When LiInTe₂ [P4̄m2] is calculated with HSE, the theoretical min. direct gap is 1.69 eV. Experimentally, LiInTe2 (chalcopyrite, I-42d) has a band gap of 1.46 eV.

When NiSiP₂ [R3m] is calculated with PBEsol+DMFT, the largest persistent d-electron local moment in the paramagnet is 0.074 Bohr magnetons, the largest instantaneous d-shell magnetic moment is 1.016 Bohr magnetons and the quasiparticle mass enhancement is 1.203.

We ran HSE on Sr2MnMgO2Se2 [Cm] and found that its maximum zone-centre vibrational frequency of the computational cell is 648.4 1/cm and its largest atomic spin magnetic moment is 4.036 Bohr magnetons.

We ran r2SCAN with spin–orbit coupling on electrons in ZnTiO₃ [R3̄c] and found that its maximum power factor divided by relaxation time at 300 K is 41 ×10¹⁰ W/(m K² s), its maximum power factor divided by relaxation time at 600 K is 76 ×10¹⁰ W/(m K² s) and its maximum power factor divided by relaxation time at 900 K is 96 ×10¹⁰ W/(m K² s).

When FeCoAl₃ [P4/mmm] is calculated with r²SCAN, the E_form is -0.26 eV per atom.

When Rb₂NaAgBr₄ [Imma] is calculated with r2SCAN+rVV10 shifted to the HSE06 gap, the direct optical absorption onset E_onset at 1 μm⁻¹ is 4.76 eV, the theoretical onset–gap separation (E_onset − E_gap) is 0.81 eV, the direct optical absorption onset E_onset at 10 μm⁻¹ is 5.63 eV, the α_direct at λ = 589 nm is 0.00 per μm and the ideal solar cell efficiency for a 0.5 μm thick absorber with direct absorption only is 0.0 %.

We ran HSE on wurtzite CdS [P6₃mc] ((0001) plane strained biaxially by +4.5%, remaining dimensions unchanged) and found that its theoretical electronic band gap is 1.92 eV. Measurements on unstrained CdS (greenockite, P63mc) find a band gap of 2.4 eV.

When Cs₂ThCl₄F₂ [C2/m] is calculated with r2SCAN+rVV10 shifted to the HSE06 gap, the principal refractive index at 589 nm (axis inclined 48° to c) is 1.63, the 589 nm refractive index along an indicatrix axis inclined at 38° to a is 1.70 and the refractive index for 589 nm light polarised parallel to the b-axis is 1.70.

We ran r²SCAN on La₁₇YSc₆O₃₆(102̄) [P1] and found that its surface energy γ is 1.14 J m⁻².

We ran r2SCAN+U on Sr₂TaMoO₆ [P2₁/c] and found that its b-axis electron effective mass is 0.47 m_0 and its electron mass parallel to the a-axis is 0.53 m_0.

When C₈H₄N₈ [P2₁] is calculated with r2SCAN+rVV10, the formation energy relative to the convex hull is 402 meV per atom, the cohesive energy E_c is 5.19 eV per atom and the density is 1.65 g/cm3.

We ran r²SCAN on Rb₄SeTe [R3̄m] and found that its lowest optical-branch frequency at the BZ center (negative for an imaginary mode) is 34.65 1/cm, its ⟨ε_∞⟩ is 3.162, its n_∞ (orientational average) is 1.778 and its signed birefringence (n_ε − n_ω) is 0.001.